Computed values

Calculations on BaHfS3 (Cmmm) with PET-OMat-S (machine-learned potential) yield a unit cell volume (20 atoms) of 507.1 Å³ and a volume per atom of 25.35 Å³.
With PET-OMAD-S+D3(BJ) (machine-learned potential), we obtain for Al5InSb6 (P31m) a unit cell volume (12 atoms) of 347.3 Å³.
Calculations on LiCa2AuN2 (P42/mnm) with r²SCAN yield a unit cell volume (Z = 2) of 193.8 Å³.
With r²SCAN, we obtain for RbZn3GaS5 (C2/c) a unit cell volume of 3586 Å³, a number of formula units Z of 16 and a volume per atom of 22.41 Å³.